Calculated properties

r²SCAN shifted to the HSE06 gap run on silver rhodium oxide AgRhO₂ (No. 194) finished: refractive index perpendicular to the c axis at 589 nm = 3.09, n (E ∥ c, λ = 589 nm) = 3.30
r²SCAN+rVV10 shifted to the HSE06 gap run on cesium rubidium gold chloride CsRbAuCl (No. 160) finished: refractive index perpendicular to the c axis at 589 nm = 1.98, n (E ∥ c, λ = 589 nm) = 1.94